BaCaTi2O6 in P4/mmm by PET-MAD-S 1.6+D3(BJ) (machine-learned potential) => unit cell volume 119.4 Å³, number of formula units Z 1
La3Fe5GeO14 in P3 by PBE+U => volume of the conventional unit cell (Z = 1) 311.0 Å³
SnSe in P2_1/m by LDA => volume of the unit cell 101.0 Å³, number of atoms in the cell 4
defect chalcopyrite ZnIn2Te4 by RPBE => cell volume V (Z = 2) 523.6 Å³
MnCo2Al4 in R-3m by r2SCAN => volume of the conventional unit cell (hexagonal axes) 277.2 Å³, number of atoms in the cell 21
Pt3Zn3Ga2 in Pmm2 by PBEsol => cell volume (Z = 1) 116.1 Å³
Ti2CrCoPt2Al2 in P-4m2 by PBEsol => unit-cell volume (8 atoms) 108.8 Å³
BaCaCuIn in R3m by r2SCAN => conventional cell volume (hexagonal axes) 428.1 Å³, number of atoms in the cell 12
LiMn2S4 in Fd-3m by MACE-MPA-0 (machine-learned potential) => unit cell volume 980.7 Å³, number of atoms in the cell 56
LaPd6Sn in Fm-3m by r2SCAN => unit cell volume 549.4 Å³, number of formula units Z 4, volume per atom 17.17 Å³
Sc2RuAg3 in P4/mmm by r2SCAN => unit cell volume (Z = 1) 106.7 Å³
PrTe2Se in Cmcm by r2SCAN+rVV10 => volume of the unit cell 470.9 Å³, number of formula units Z 4
Ti2Zr4B3C in C2 by PBEsol => cell volume (20 atoms) 299.8 Å³, volume per atom 14.99 Å³
KMn2Nb3O10 in P4/mmm by PBE+U => cell volume (16 atoms) 235.2 Å³
Cu(BF4)F2 in C2/m by r2SCAN => unit cell volume (32 atoms) 383.7 Å³
Zn7Al in I4/mmm by r2SCAN => unit cell volume (Z = 2) 233.3 Å³